Simulation summary

Q: What does r²SCAN give for the Sc-Ni-Al compound Sc4Ni5Al (P4/mmm)?
A: The unit-cell volume (Z = 1) is 148.4 Å³ and the volume per atom is 14.84 Å³.

Q: What does vdW-DF3-opt2 give for the potassium copper antimonide KCu2Sb (P-3m1)?
A: The unit-cell volume (Z = 2) is 209.4 Å³.

Task: estimate the HSE06 result for Ca3BN3 (P4/mmm).
Answer: unit-cell volume 102.6 Å³ and number of formula units Z 1

Q: What does r2SCAN+rVV10 give for CaSnN2 (I-42d)?
A: The unit-cell volume (16 atoms) is 248.5 Å³ and the volume per atom is 15.53 Å³.

Task: estimate the r²SCAN result for the sodium holmium titanium oxide NaHoTi2O6 (P21/m).
Answer: unit-cell volume 217.8 Å³ and number of formula units Z 2

Q: What does r²SCAN give for KBS2O8 (P1)?
A: The unit-cell volume is 157.8 Å³ and the number of atoms in the cell is 12.

Task: estimate the MS-B86bl result for Cs2RbAgF6 (Fm-3m).
Answer: unit-cell volume (40 atoms) 914.5 Å³

Q: What does r²SCAN give for the magnesium mercury tin phosphide MgHgSn2P4 (I-4)?
A: The unit-cell volume is 403.3 Å³ and the number of formula units Z is 2.

Task: estimate the SevenNet-0 (machine-learned potential) result for the Fe-Pt-Ni compound Fe2Pt3Ni (P2/m).
Answer: unit-cell volume (Z = 1) 82.47 Å³

Task: estimate the r2SCAN+U result for the scandium titanium oxide ScTiO3 (R-3).
Answer: unit-cell volume (hexagonal axes) 336.3 Å³ and number of atoms in the cell 30

Task: estimate the PET-OMAD-S (machine-learned potential) result for the cesium indium iodide CsInI2 (P-3m1).
Answer: unit-cell volume 186.9 Å³ and number of atoms in the cell 4

Task: estimate the GGA-PBEsol result for the lithium silver fluoride LiAgF2 (P63/mmc).
Answer: unit-cell volume 85.94 Å³, number of formula units Z 2 and volume per atom 10.74 Å³

Task: estimate the PET-MAD-S 1.6 (machine-learned potential) result for LaPt2GeGa (Pmm2).
Answer: unit-cell volume (Z = 2) 194.6 Å³

Task: estimate the r2SCAN+rVV10 result for the potassium niobium sulfide KNbS2 (P21/m).
Answer: unit-cell volume 162.6 Å³, number of formula units Z 2 and volume per atom 20.33 Å³

Q: What does HSE06 give for NaCl-type InAs?
A: The unit-cell volume (Z = 4) is 183.0 Å³.

Q: What does GGA-PBEsol give for the Ni-Cu-Al compound NiCuAl4 (P4/mmm)?
A: The unit-cell volume is 92.08 Å³ and the number of atoms in the cell is 6.

Task: estimate the r²SCAN result for CoGaSn (R-3m).
Answer: unit-cell volume (hexagonal axes) 305.8 Å³ and number of formula units Z 6

Task: estimate the GGA-PBEsol result for TlLaF6 (C2).
Answer: unit-cell volume (Z = 6) 620.2 Å³ and volume per atom 12.92 Å³

Q: What does GGA-PBEsol give for PbTiP2O8 (C2/m)?
A: The unit-cell volume (24 atoms) is 314.4 Å³.

Task: estimate the HSE06 result for the Ti-Pd compound TiPd2 (Fmmm).
Answer: unit-cell volume 182.0 Å³ and number of atoms in the cell 12

Task: estimate the r²SCAN result for Ba3SrC8 (C2).
Answer: unit-cell volume 537.5 Å³ and number of atoms in the cell 24

Task: estimate the PET-MAD-S 1.6 (machine-learned potential) result for CdZnSeTe (P3m1).
Answer: unit-cell volume 229.4 Å³ and number of formula units Z 2

Q: What does GGA-PBEsol give for the cesium silver indium chloride Cs2AgInCl6 (P4/mmm)?
A: The unit-cell volume is 285.0 Å³, the number of atoms in the cell is 10 and the volume per atom is 28.50 Å³.

Q: What does r2SCAN+rVV10 give for CsK2In2AlSe6 (C2)?
A: The unit-cell volume (96 atoms) is 2967 Å³.

Q: What does r²SCAN give for the Y-Os-Ir compound YOsIr (Imma)?
A: The unit-cell volume is 214.8 Å³ and the number of atoms in the cell is 12.

Q: What does LAK give for the zirconium cobalt iridium antimonide Zr4CoIr3Sb4 (P-43m)?
A: The unit-cell volume (Z = 1) is 253.9 Å³.

Q: What does r²SCAN give for the niobium tantalum titanium silicide NbTaTi6Si8 (Pmm2)?
A: The unit-cell volume is 236.7 Å³ and the number of formula units Z is 1.

Q: What does r²SCAN give for the Ac-Tc-Sn compound AcTc4Sn2 (Cmmm)?
A: The unit-cell volume (Z = 2) is 291.5 Å³.

Q: What does rigid-ion Morse (force field) give for SnSiO4 (Cmmm)?
A: The unit-cell volume is 121.0 Å³ and the number of atoms in the cell is 12.

Q: What does r²SCAN give for the Ag-Ga-Al compound AgGa8Al2 (P4/mmm)?
A: The unit-cell volume (Z = 1) is 195.5 Å³.

Task: estimate the r²SCAN result for RbGdF4 (P4/mmm).
Answer: unit-cell volume 100.5 Å³, number of formula units Z 1 and volume per atom 16.75 Å³

Q: What does r²SCAN give for In2Se3S2 (Cm)?
A: The unit-cell volume is 371.0 Å³ and the number of formula units Z is 2.